Computed values

Crystal; Symmetry; Functional; Result; expt.
SrCu2Au3; P6/mmm; r2SCAN; "shear modulus μ 31.0 GPa; Young's modulus of elasticity 84.3 GPa; Poisson coefficient 0.36; ρ_calc 11.7 g/cm3; hydrostatic bulk modulus 98.3 GPa; Ranganathan–Ostoja-Starzewski anisotropy index 0.48"; -
InGa2F9; P321; r2SCAN; "shear modulus μ 35.9 GPa; Young's modulus of elasticity 76.1 GPa; Poisson coefficient 0.06; ρ_calc 4.65 g/cm3; hydrostatic bulk modulus 18.0 GPa; Ranganathan–Ostoja-Starzewski anisotropy index 4.4"; -
RbY3Pt8; R3m; r2SCAN; "shear modulus μ 57 GPa; Young's modulus of elasticity 153 GPa"; -
Nb4ZnGeC2; P-6m2; r2SCAN; "shear modulus μ 92.6 GPa; Young's modulus of elasticity 237 GPa; Poisson coefficient 0.28; ρ_calc 7.66 g/cm3; hydrostatic bulk modulus 180 GPa; Ranganathan–Ostoja-Starzewski anisotropy index 0.48"; -
BaMnNiAs2; I-4m2; r2SCAN; "shear modulus μ 30.5 GPa; Young's modulus of elasticity 77.9 GPa; Poisson coefficient 0.28; ρ_calc 6.21 g/cm3; hydrostatic bulk modulus 58.2 GPa; Ranganathan–Ostoja-Starzewski anisotropy index 0.46"; -
ScPd6Cu; P4/mmm; r2SCAN; "shear modulus μ 52.5 GPa; Young's modulus of elasticity 142 GPa; Poisson coefficient 0.36; ρ_calc 10.4 g/cm3; hydrostatic bulk modulus 167 GPa; Ranganathan–Ostoja-Starzewski anisotropy index 1.5"; -
SrAg2Au4; I4/mmm; r2SCAN+rVV10; "shear modulus μ 26 GPa; Young's modulus of elasticity 71 GPa"; -
Sr3Zn2Ga; P4/mmm; r2SCAN; "shear modulus μ 21.5 GPa; Young's modulus of elasticity 52.1 GPa; Poisson coefficient 0.21; ρ_calc 4.38 g/cm3; hydrostatic bulk modulus 30.0 GPa; Ranganathan–Ostoja-Starzewski anisotropy index 0.26"; -
monoclinic gadolinium tungstate; -; r2SCAN; "shear modulus μ 37.2 GPa; Young's modulus of elasticity 95.9 GPa; Poisson coefficient 0.29; ρ_calc 7.44 g/cm3; hydrostatic bulk modulus 75.4 GPa; Ranganathan–Ostoja-Starzewski anisotropy index 0.51"; density = 7470 kg/m³
ScZrNi2Al4; Amm2; r2SCAN; "shear modulus μ 83.8 GPa; Young's modulus of elasticity 206 GPa; Poisson coefficient 0.23; ρ_calc 4.79 g/cm3; hydrostatic bulk modulus 126 GPa; Ranganathan–Ostoja-Starzewski anisotropy index 0.50"; -
Zr3C2Bi; P6_3/mmc; r2SCAN; "shear modulus μ 83 GPa; Young's modulus of elasticity 210 GPa"; -
Pt2Bi5; C2/c; r2SCAN+rVV10; "shear modulus μ 22 GPa; Young's modulus of elasticity 61 GPa"; -
La2Y5Hf6N15; Cm; r2SCAN; "shear modulus μ 105 GPa; Young's modulus of elasticity 266 GPa"; -
Pd4Pt4Bi; I4/mmm; r2SCAN; "shear modulus μ 45 GPa; Young's modulus of elasticity 126 GPa"; -
LaGa2Sb; P4/mmm; r2SCAN; "shear modulus μ 37.6 GPa; Young's modulus of elasticity 93.2 GPa; Poisson coefficient 0.24; ρ_calc 6.85 g/cm3; hydrostatic bulk modulus 59.0 GPa; Ranganathan–Ostoja-Starzewski anisotropy index 0.15"; -
HoPtSb; F-43m; r2SCAN; "shear modulus μ 55.1 GPa; Young's modulus of elasticity 142 GPa; Poisson coefficient 0.29; ρ_calc 11.4 g/cm3; hydrostatic bulk modulus 112 GPa; Ranganathan–Ostoja-Starzewski anisotropy index 0.00"; -
CrPt9Zn2; P4/mmm; r2SCAN; "shear modulus μ 85.7 GPa; Young's modulus of elasticity 229 GPa; Poisson coefficient 0.34; ρ_calc 18.2 g/cm3; hydrostatic bulk modulus 235 GPa; Ranganathan–Ostoja-Starzewski anisotropy index 0.35"; -
calcium manganese diphosphate (CaMnP2O7); P-1; r2SCAN+U; "shear modulus μ 39.7 GPa; Young's modulus of elasticity 100 GPa; Poisson coefficient 0.26; ρ_calc 3.43 g/cm3; hydrostatic bulk modulus 61.2 GPa; Ranganathan–Ostoja-Starzewski anisotropy index 1.8"; -
La8GeP5; I-4; r2SCAN; "shear modulus μ 32 GPa; Young's modulus of elasticity 83 GPa"; -
NiTa3S6; P6322; r2SCAN; "shear modulus μ 67.0 GPa; Young's modulus of elasticity 162 GPa; Poisson coefficient 0.21; ρ_calc 7.61 g/cm3; hydrostatic bulk modulus 88.6 GPa; Ranganathan–Ostoja-Starzewski anisotropy index 0.43"; -
BaGeN2; Cmce; r2SCAN; "shear modulus μ 28.3 GPa; Young's modulus of elasticity 77.3 GPa; Poisson coefficient 0.37; ρ_calc 5.96 g/cm3; hydrostatic bulk modulus 93.3 GPa; Ranganathan–Ostoja-Starzewski anisotropy index 6.5"; -
Ba3Si6O12N2; P-3; r2SCAN; "shear modulus μ 47 GPa; Young's modulus of elasticity 118 GPa"; -
Bi4Se3S3; Pmc2_1; r2SCAN+D4; "shear modulus μ 15 GPa; Young's modulus of elasticity 39 GPa"; -
Hg2Mo3I7Cl; P-1; r2SCAN+rVV10; "shear modulus μ 4 GPa; Young's modulus of elasticity 10 GPa"; -